First-principles data

r2SCAN+rVV10 gives C<sub>12</sub>H<sub>8</sub>N<sub>4</sub>S<sub>4</sub>Zn (space group C2/c) a volume of 13.6 Å³/atom.

GGA-PBEsol gives Hg<sub>3</sub>MgS<sub>2</sub>Te<sub>2</sub> (space group R3m) (-2% biaxial strain parallel to (0001)) a volume of 28.7 Å³/atom.

SevenNet-l3i5 (machine-learned potential) gives V5Pd (space group Cmmm) (-2.25% uniaxial strain along [001], other dimensions held) a lowest optical phonon at the zone centre (negative if imaginary) of -39.65 cm⁻¹.

GLLB-SC gives Sr2TeBr2 (space group R-3m) a mean electron mass of 0.64 m_e.

r2SCAN+rVV10 predicts that Ag2SbTe5 (space group P-1) has a resistivity times mean free path along worst axis of 16.0 ×10⁻¹⁶ Ω m².

MACE-MPA-0+D3(BJ) (machine-learned potential) gives Ba<sub>3</sub>Lu<sub>4</sub>O<sub>9</sub> (space group R32) a shear modulus (Hill average) of 57.24 GPa, a Young's modulus (Hill average) of 147.1 GPa, an elastic constant C11 of 204.1 GPa, an elastic constant C12 of 83.45 GPa, an elastic constant C13 of 56.92 GPa and an elastic constant C33 of 224.0 GPa.

PBEsol+DMFT gives a neutral missing O atom in ClHMnO (space group Cmc2<sub>1</sub>) (32 atoms/cell) a largest lasting moment of a d shell in the paramagnet of 4.874 μB and a largest instantaneous moment of a d shell of 4.886 μB.

r²SCAN predicts that Ca2Os2Ge2C (space group C2/m) has a states at Fermi level with spin-orbit coupling of 0.34 per eV per atom.

r2SCAN+rVV10 gives the Ge<sub>2</sub>Te<sub>3</sub>(10-10) surface (space group P-31m) (2 Te termination above Ge) a tensile surface stress averaged over directions of 0.3 N/m.

r²SCAN gives AgZn<sub>3</sub> (space group P-6m2) (wavelength: 633, thickness: 10) a yellowness b* of 1, a chroma C* of 1, a share of sunlight that a flat surface absorbs of 22 %, a transmittance of daylight through a film 10 nm thick of 15 %, a width of the hyperbolic range of photon energy of 0.00 eV and a contrast of the reflectance between polarisations at 633 nm of 5 points.

r²SCAN predicts that the (010) surface of CaNb2O4 (space group Pbcm) has a surface ionization energy of 2.25 eV.

r²SCAN predicts that a dilute Zn impurity in S<sub>4</sub>V<sub>5</sub> (space group I4/m) (remark: it replaces S) has a heat of solution at saturation of 1.01 eV and a change of volume of 0.2 Å³ per solute atom.